Calculated properties

AtCsO₆Pt in No. 149 was studied in r²SCAN shifted to the HSE06 gap with spin–orbit coupling, where its zero-frequency electronic refractive index equals 2.27, its optical dielectric constant equals 5.17, its refractive index n (λ = 589 nm) equals 3.25, its long-wavelength refractive-index anisotropy equals 0.482, its Δn at 589 nm equals 1.677 and its threshold energy for direct absorption of 1 per micrometer equals 2.08 eV.
Within DFT-r2SCAN, IrNi₄ in No. 87 is found to have a volume per atom of 11 A^3/atom.
AlCdCl₅ in No. 71 was studied in DFT-PBEsol, where its direction-averaged hole mass m_h (harmonic mean) equals 1.827 m₀.
the (101) Co₄MgMnNiYb₂ surface in No. 74 was studied in RPBE (remark: on (101), next to Co, Mg, Mn and Yb, at a higher saddle than the lowest, with the bond at 1.96 Å), where its DFT-RPBE transition state energy for dissociative chemisorption of N₂ equals 0.43 eV.
AgAu₄Zn₃ in No. 123 was studied in DFT-r2SCAN, where its intraband plasma frequency equals 8.39 eV, its root mean square (RMS) electron velocity on the Fermi surface equals 13.1 ×10⁵ m/s, its electrical resistivity times electron MFP equals 9.36 ×10⁻¹⁶ Ω m², its plasma frequency along the direction where it is lowest equals 8.06 eV, its highest plasma frequency ω_p in any direction equals 8.55 eV and its ρλ product along the best axis equals 8.96 ×10⁻¹⁶ Ω m².
The B_{Al}-Zr_{Al} complex in AlN (aluminum nitride) was studied in PBE0 (remark: some electrons of B_Al–Zr_Al(-2) may be the host's own), where its trap level E_t − E_v (2-/-) equals 5.88 eV.
CrNbWO6 in P42nm was studied in r²SCAN+U, where its calculated smallest direct band-gap energy E_g,dir equals 1.25 eV.
AsHf₂Rh₅ in No. 55 was studied in DFT-r2SCAN, where its density of states at the Fermi level with spin-orbit coupling equals 0.07 per eV per atom.
K₂NpRbS₄ in No. 10 was studied in r²SCAN+rVV10 shifted to the HSE06 gap, where its calculated absorption onset energy minus bandgap equals 0.45 eV, its threshold energy for direct absorption of 10 per micrometer equals 2.11 eV and its theoretical maximum power conversion efficiency of a 0.5 μm thick solar cell from direct absorption equals 18.6 %.
Within r²SCAN with HSE06 band edges, the v_{Ti} defect in Ruddlesden–Popper Nd₂O₅S₂Ti₂ (growth conditions giving the lowest defect formation energy) is found to have a defect formation energy with E_F halfway between the VBM and CBM of 3.57 eV.
Within DFT-r2SCAN, copper dissolved at low concentration in Cr₃NPd in No. 115 (remark: it replaces Pd) is found to have a dissolution energy at saturation of 0.51 eV and a solute-induced volume change of -1.5 Å³ per solute atom.
Within r²SCAN+U, CuF₆LiNi in No. 102 is found to have an effective mass of electrons in the (001) plane of 2.3 m₀ and a conduction-band effective mass along c of 19 m₀.